{"compound": "Pt7AlSn2", "space_group": "I4/mmm", "method": "DFT-r2SCAN", "remark": "metallic, and in good metals electrons carry most of the heat", "bulk over shear modulus": 3.33, "longitudinal sound speed [km/s]": 4.13, "transverse sound speed [km/s]": 1.91, "mean sound speed [km/s]": 2.15, "Debye temperature [K]": 247, "minimum lattice thermal conductivity [W/(m K)]": 0.66}